{"compound": "NaZn2InCl6", "space_group": "C2/c, #15", "method": "r²SCAN+rVV10", "centroid of the occupied Cl 3p PDOS (E_VBM = 0) [eV]": -2.95}